1. PdTl₂ICl₃ (space group No. 38): r2SCAN+rVV10 energy above the convex hull 37 meV/atom, E_coh per atom 2.96 eV per atom, calculated density 5.64 g/cm3, DFT+SOC formation energy -0.833 eV per atom
2. Tl₃NaTe₂ (space group No. 12): r2SCAN+rVV10 energy above the convex hull 68 meV/atom, E_coh per atom 2.66 eV per atom, calculated density 6.82 g/cm3, DFT+SOC formation energy -0.420 eV per atom
3. ScInF6 (space group R-3): DFT (r2SCAN) energy above the convex hull 1 meV/atom, E_coh per atom 4.99 eV per atom, calculated density 3.72 g/cm3
4. cubic double perovskite OsScBa₂O₆: DFT (r2SCAN) energy above the convex hull 0.0 meV/atom, E_coh per atom 6.12 eV per atom, calculated density 7.41 g/cm3, DFT+SOC formation energy -2.792 eV per atom
5. TiSe₂O₅ (space group No. 15): r2SCAN+U+rVV10 energy above the convex hull 69 meV/atom, calculated density 4.28 g/cm3
6. NpNa₂O₂F₄ (space group No. 12): DFT (r2SCAN) energy above the convex hull 28 meV/atom, E_coh per atom 4.84 eV per atom, calculated density 5.15 g/cm3, DFT+SOC formation energy -3.113 eV per atom
7. rubidium ditungstate (space group No. 14): DFT (r2SCAN) energy above the convex hull 0.0 meV/atom, E_coh per atom 5.78 eV per atom, calculated density 6.34 g/cm3, DFT+SOC formation energy -2.379 eV per atom
8. CeRb₂Br₆ (space group No. 14): r2SCAN+rVV10 energy above the convex hull 0.0 meV/atom, E_coh per atom 3.58 eV per atom, calculated density 4.09 g/cm3